DFT results

Task: estimate the hybrid DFT (HSE06) result for NaPdSb (space group No. 194).
Answer: cell volume V (6 atoms) 117.3 Å³ and volume per atom 19.54 Å³

Q: What does hybrid DFT (HSE06) give for InAl4N5 (space group Cmc21)?
A: The cell volume V is 449.2 Å³, the number of formula units Z is 4 and the volume per atom is 11.23 Å³.

Q: What does SCAN give for orthorhombic silicon disulfide (space group No. 72)?
A: The cell volume V (12 atoms) is 307.2 Å³.

Task: estimate the N12 result for LaYAg2Te4 (space group No. 4).
Answer: cell volume V 479.2 Å³, number of formula units Z 2 and volume per atom 29.95 Å³

Task: estimate the DFT (r2SCAN) result for BeSc2GaZrN5 (space group P3m1).
Answer: cell volume V 110.6 Å³ and number of atoms in the cell 10

Q: What does DFT (PBE) give for BaLaTl2 (space group No. 225)?
A: The cell volume V (Z = 4) is 567.8 Å³.

Q: What does DFT (PBEsol) give for SnGeCSi5 (space group No. 38)?
A: The cell volume V (Z = 2) is 285.3 Å³ and the volume per atom is 17.83 Å³.

Task: estimate the DFT (r2SCAN) result for RbKAu4 (space group No. 216).
Answer: cell volume V 558.0 Å³ and number of formula units Z 4

Q: What does DFT (r2SCAN) give for Li2SiTe3 (space group No. 44)?
A: The cell volume V (12 atoms) is 354.6 Å³.

Task: estimate the DFT (LDA) result for Ga2NP (space group No. 160).
Answer: cell volume V (hexagonal axes) 183.5 Å³ and number of formula units Z 3

Task: estimate the hybrid DFT (HSE06) result for CoMn (space group P4/mmm) (remark: doubtful: the cells may be in different spin or electronic states, so their differences needn't come from the stated change).
Answer: cell volume V (2 atoms) 28.19 Å³

Q: What does DFT (PBE) give for CaBeAsH (space group P3m1)?
A: The cell volume V is 58.64 Å³ and the number of formula units Z is 1.